First-principles data

At the r²SCAN level, Al₄C₂SeS (I4̄, no. 82) (remark: signs depend on the cell's orientation) shows a r63^el of 1.01 pm/V, a r41^el of 1.07 pm/V, a r13^el of -0.05 pm/V and a r51^el of -0.05 pm/V.
According to r²SCAN, YAl₂N₃ (Cmc2₁, no. 36) (remark: signs depend on the cell's orientation) has a r33^el of 0.56 pm/V, a r13^el of -0.44 pm/V, a r23^el of -0.39 pm/V, a r51^el of -0.45 pm/V and a r42^el of -0.39 pm/V.
At the r²SCAN level, CaAl₂As₂O₇ (R32, no. 155) (remark: signs depend on the cell's orientation) shows a r11^el of -0.70 pm/V and a r41^el of 0.00 pm/V.
According to r²SCAN and r²SCAN+rVV10, Sr₂ZnSbP (Cmc2₁, no. 36) (remark: signs depend on the cell's orientation) has a r51^el of -0.90 pm/V, a r42^el of 0.55 pm/V, a r13^el of -0.76 pm/V, a r33^el of 0.58 pm/V and a r23^el of 0.58 pm/V.
According to r²SCAN and r²SCAN+rVV10, ZnInGaSe₃S (P1, no. 1) (remark: signs depend on the cell's orientation) has a r41^el of -2.80 pm/V, a r52^el of -2.80 pm/V, a r63^el of -2.83 pm/V, a r53^el of 0.21 pm/V, a r11^el of 0.16 pm/V and a r21^el of -0.22 pm/V.
According to r²SCAN and r²SCAN+rVV10, C12H6N4O2Zn (Pc) (remark: signs depend on the cell's orientation) has a r21^el of 0.55 pm/V, a r42^el of -0.51 pm/V, a r11^el of -0.37 pm/V, a r62^el of 0.72 pm/V, a r23^el of -0.42 pm/V and a r31^el of 0.01 pm/V.
According to r²SCAN, Ba₃Ga₃NbSi₂O₁₄ (P321, no. 150) (remark: signs depend on the cell's orientation) has a r11^el of 0.47 pm/V and a r41^el of 0.00 pm/V.
At the r²SCAN and r²SCAN+rVV10 level, Sr₉As₄S₁₅ (R3m, no. 160) (remark: signs depend on the cell's orientation) shows a r33^el of 4.58 pm/V, a r51^el of 0.58 pm/V, a r13^el of 0.57 pm/V and a r22^el of -0.12 pm/V.
According to r²SCAN, La₃Si₂O₇Cl₃ (P2₁, no. 4) (remark: signs depend on the cell's orientation) has a r41^el of -0.14 pm/V, a r22^el of 0.07 pm/V, a r32^el of -0.08 pm/V, a r43^el of -0.09 pm/V, a r63^el of -0.14 pm/V and a r52^el of -0.14 pm/V.
According to r²SCAN, HfOS (P2₁3, no. 198) (remark: signs depend on the cell's orientation) has a r41^el of -1.55 pm/V.
According to r²SCAN, La₃CuGeS₇ (P6₃, no. 173) (remark: signs depend on the cell's orientation) has a r33^el of 0.32 pm/V, a r51^el of -0.51 pm/V, a r13^el of -0.49 pm/V and a r41^el of 0.00 pm/V.
According to r²SCAN and r²SCAN+rVV10, Ba(AsF₆)₂ (P1, no. 1) (remark: signs depend on the cell's orientation) has a r22^el of -0.38 pm/V, a r12^el of 0.26 pm/V, a r61^el of 0.25 pm/V, a r52^el of 0.14 pm/V, a r41^el of 0.14 pm/V and a r32^el of 0.02 pm/V.